## orthorhombic IrV
DFT-r2SCAN results
unit-cell volume (Z = 4): 108.6 Å³
volume per atom: 13.57 Å³

## ErGdAl6 in R3m
PBE+U results
unit-cell volume (hexagonal axes, 72 atoms): 1408 Å³

## rutile WO2
DFT-PBEsol results
unit-cell volume: 65.90 Å³
number of atoms in the cell: 6

## orthorhombic Co4NbTi in Pmma, no. 51
DFT-r2SCAN results
remark: doubtful
unit-cell volume: 152.3 Å³
number of atoms in the cell: 12
volume per atom: 12.69 Å³

## hexagonal Ni7Mo in P-6m2, no. 187
DFT-HSE06 results
unit-cell volume (8 atoms): 87.70 Å³
volume per atom: 10.96 Å³

## orthorhombic MoTaTe4 in Amm2, no. 38
BEEF-vdW results
unit-cell volume: 335.0 Å³
number of atoms in the cell: 12

## MnFe4Ga in P3m1
DFT-r2SCAN results
unit-cell volume (Z = 1): 72.96 Å³

## Cr2GeC MAX phase
DFT-r2SCAN results
unit-cell volume: 95.36 Å³
number of atoms in the cell: 8
volume per atom: 11.92 Å³

## Y2CuMnO6 in P21/c
DFT-r2SCAN results
unit-cell volume: 217.6 Å³
number of formula units Z: 2

## monoclinic Ca3K2I8 in C2/m, no. 12
r²SCAN+rVV10 results
unit-cell volume: 1150 Å³
number of formula units Z: 2
volume per atom: 44.25 Å³

## BaMo2O4 in Cmcm
DFT-PBEsol results
unit-cell volume (Z = 4): 341.3 Å³

## orthorhombic Ag2GeS3 in Cmc2_1, no. 36
DFT-PBEsol results
unit-cell volume (Z = 4): 517.9 Å³
volume per atom: 21.58 Å³